Calculated properties

Within r2SCAN+rVV10, a (101) slab of Y-Ag-Bi compound YAgBi₂ (No. 129) (top layer Bi, then AgBi) is found to have a work function of 4.41 eV.

A (10-10) slab of Zr₅Ge₃ (zirconium germanide) (No. 193) (top layer Ge, then Zr) was studied in r2SCAN, where its work function equals 4.29 eV.

Within WC, the (110) surface of SrCa3Ge2 (Pmc21) (4.3 Å film) (remark: doubtful: the k-mesh, or the interpolation on it, may be too coarse) is found to have a work function of 0.95 eV.

A (10-11) slab of vanadium aluminum carbide MAX phase (top layer half a plane of C, then Al) was studied in r2SCAN, where its work function equals 4.52 eV.

Within r2SCAN, a (111) slab of SrPdSi (strontium palladium silicide) (No. 198) (top layer half a plane of Sr, then Si) is found to have a work function of 3.54 eV.

The (100) surface of Ti4Ni4Ge7 (I4/mmm) (no spin) was studied in r2SCAN, where its work function equals 4.78 eV.

A (10-14) slab of Fe-Ir-Pd compound Fe₂IrPd (No. 166) was studied in r2SCAN, where its work function equals 4.98 eV.

A (102) slab of Mn-Fe-Co compound Mn₃FeCo₄ (No. 123) was studied in r2SCAN, where its work function equals 4.10 eV.

Within r2SCAN, a (10-10) slab of Ti₂ZnN (titanium zinc nitride) (No. 194) (5.2 Å thick film) is found to have a work function of 3.81 eV.

Within r2SCAN+rVV10, a (211) slab of In-Bi compound In₈Bi (No. 139) is found to have a work function of 4.07 eV.

Within HISS, the (10-10) surface of Sc3Pd2In3 (P-62m) (12.8 Å film) is found to have a work function of 3.69 eV.

A (101) slab of YRh₄B₄ (yttrium rhodium boride) (No. 137) (top layer half a plane of Y, then B) was studied in r2SCAN, where its work function equals 3.74 eV.

The (10-11) surface of CeMgPt (P-62m) (ending in Ce over Mg) was studied in r2SCAN, where its work function equals 2.72 eV.

Within r2SCAN, a (101) slab of K2NiF4-type Sr₂FeO₄ (top layer FeO, then O) is found to have a work function of 4.68 eV.

Within LDA, the (100) surface of LaGaAl3 (I4mm) (4.3 Å film) is found to have a work function of 4.23 eV.

A (100) slab of La-Au-In-Ga compound LaAuInGa₂ (No. 44) (4.3 Å thick film) was studied in PBEsol, where its work function equals 4.20 eV.